First-principles data

With r²SCAN+rVV10, we obtain for BaSnS2 (space group Pmc21) a per-atom electron population of the occupied Ba(5p) states of 6.0, a barycentre of the filled part of the Ba 5p band referenced to the valence band edge E_v of -12.60 eV, a per-atom electron population of the occupied Sn(5s) states of 1.7, a barycentre of the filled part of the Sn 5s band referenced to the valence band edge E_v of -5.85 eV, a per-atom electron population of the occupied Sn(5p) states of 2.0 and a per-atom electron population of the occupied S(3p) states of 5.0.
Calculations on Fe10Al6B (space group P-31m) with r2SCAN meta-GGA yield a N_3d(E_F) of Fe in states/(eV·Fe atom) of 0.73, a N_3p(E_F) of Al in states/(eV·Al atom) of 0.17 and a N_2p(E_F) of B in states/(eV·B atom) of 0.23.
Calculations on Sr5Zn5Ga2 (space group C2/m) with r2SCAN meta-GGA yield a mean Sr Bader volume of 22.2 Å³, a mean Zn Bader volume of 34.1 Å³ and a mean Ga Bader volume of 29.5 Å³.
With r2SCAN meta-GGA, we obtain for Y6TaO12 (space group R-3) a maximum spin moment within an atomic sphere of 0.41 Bohr magnetons.
Calculations on Ba3YSb3 (space group C2/c) with r²SCAN+rVV10 shifted to the HSE06 gap yield a computed absorption threshold measured from the band-gap energy of 0.28 eV, an energy at which direct absorption first reaches 10 per micrometre of 1.62 eV, an α_dir(589 nm) of 29 per μm and an ideal solar conversion efficiency of a 0.5 micron thick PV cell without phonon-assisted absorption of 19.9 %.
Calculations on BiScS3 (space group R3c) with r2SCAN meta-GGA yield a wavenumber ν̃ of the most intense IR line of 167 1/cm, an absolute infrared intensity of the most intense band of 1027 km/mol, a total IR intensity of 4856 km/mol and a highest longitudinal-optic (LO) polar mode frequency of 354 1/cm.
Calculations on Cs2PbF4 (space group I4/mmm) with HSE06 hybrid DFT yield a computed E_g of 4.53 eV.
Calculations on Sr4Pd (space group I4/mmm) with r²SCAN+rVV10 yield a computed single-layer band gap of 0.00 eV.
Calculations on a H interstitial defect in wurtzite gallium antimonide (space group P6_3mc) with HSE06 hybrid DFT yield a trap level E_t − E_v (+/−) of 0.30 eV and a trap depth E_c − E_t (+/−) of 0.44 eV.
With HSE06 hybrid DFT, we obtain for the (100) surface of Na2TlPS4 (space group I-42m) (3.5 Å film) a surface energy per unit area of 0.28 J/m^2.
With r2SCAN meta-GGA, we obtain for Ti3Mn2Pd (space group P4/mmm) a density of states at the Fermi level of 0.25 per eV per atom.
With r2SCAN meta-GGA, we obtain for thulium nickel borocarbide (TmNi2B2C) (space group I4/mmm) a reflectivity at 450 nm of 50 %, a reflectivity at 550 nm of 49 %, a reflectivity at 633 nm of 53 % and a reflectivity at 650 nm of 54 %.
With PET-OMAD-S (machine-learned potential), we obtain for CsKAl2Te4 (space group C2) a shear modulus (VRH average) of 4.98 GPa, a polycrystalline Young's modulus (Hill) of 13.20 GPa, a highest Gamma-point phonon wavenumber of the calculated cell of 348.0 1/cm, a Poisson's ratio (Voigt–Reuss–Hill average) of 0.324, a longitudinal sound velocity v_l (polycrystalline) of 2.172 km/s and a polycrystalline shear wave velocity of 1.109 km/s.
Calculations on Sr2CrUO6 (space group P2_1/c) with r²SCAN+U yield a mean Sr Bader volume of 16.3 Å³, a mean Cr Bader volume of 7.8 Å³, a mean U Bader volume of 14.7 Å³ and a mean O Bader volume of 13.4 Å³.
With r²SCAN+U, we obtain for MnCrTi(PO4)3 (space group R3c) a root mean square atomic displacement (Mn, ∥ c, 298 K) of 0.067 Å, a 298 K rms displacement ⟨u_⊥c²⟩^(1/2) of manganese atoms of 0.108 Å, a root mean square atomic displacement (Cr, ∥ c, 298 K) of 0.059 Å, a 298 K rms displacement ⟨u_⊥c²⟩^(1/2) of chromium atoms of 0.063 Å, a root mean square atomic displacement (Ti, ∥ c, 298 K) of 0.060 Å and a 298 K rms displacement ⟨u_⊥c²⟩^(1/2) of titanium atoms of 0.066 Å.
Calculations on Zr6C2NS3 (space group C2/m) with r2SCAN meta-GGA yield a C46 of 29.4 GPa.
With HSE06 + SOC, we obtain for the In0.625Ga0.375As0.5P0.5/AlAs1−xPx (x = 0.875) interface, coherently strained to (001)-oriented GaAs a conduction-band offset (second layer minus the first layer) of -0.065 eV, a valence-band offset (first layer minus the second layer) of 0.779 eV, a computed bandgap of the first layer of 1.150 eV and a computed bandgap of the second layer of 1.864 eV.
With r²SCAN+SOC, we obtain for As substituting for Te in 1T-hafnium ditelluride (1 in 18) a D(E) averaged from about 0.4 eV below to about 0.4 eV above E_F of 0.173 states/eV per atom.
Calculations on SrMg2Pt3 (space group P6/mmm) with r2SCAN meta-GGA yield a cell volume per atom of 19.4 Å³ per atom.
Calculations on Sr2CoScO6 (space group C2/m) with r²SCAN+U yield a resistivity × MFP, worst axis of 59.7 ×10⁻¹⁶ Ω m² and a spin polarisation of the current of -100 %.
Calculations on Nb2MoOs (space group F-43m) with r2SCAN meta-GGA yield a compression modulus of 258 GPa.
With r²SCAN+rVV10, we obtain for Li2PbThSe4 (space group P2/m) a first-neighbor distance r(Li–Se) of 2.81 Å, a first-neighbor distance r(Th–Se) of 2.87 Å and a first-neighbor distance r(Pb–Se) of 3.02 Å.
With HSE06 + SOC, we obtain for hole carriers in hexagonal lanthanum oxysulfide a thermopower S with 1e+18 carriers/cm³ at 900 K of 752 μV/K, a thermopower S with 1e+19 carriers/cm³ at 900 K of 554 μV/K, a thermopower S with 1e+20 carriers/cm³ at 900 K of 357 μV/K and a thermopower S with 1e+21 carriers/cm³ at 900 K of 174 μV/K.
With r2SCAN meta-GGA, we obtain for SrCaAu (space group I4mm) a N_4d(E_F) of Sr in states/(eV·Sr atom) of 0.78, a N_3d(E_F) of Ca in states/(eV·Ca atom) of 0.63 and a N_5d(E_F) of Au in states/(eV·Au atom) of 0.047.